Simulation summary

- Bi2Te3 (space group Fmm2): r2SCAN+rVV10 electrons per atom (filled shells, Bi 6s) 2.0, band centre from the valence band top (filled shells, Bi 6s) -10.87 eV, electrons per atom (filled shells, Bi 6p) 2.6, electrons per atom (filled shells, Te 5s) 1.9, band centre from the valence band top (filled shells, Te 5s) -10.75 eV, electrons per atom (filled shells, Te 5p) 4.3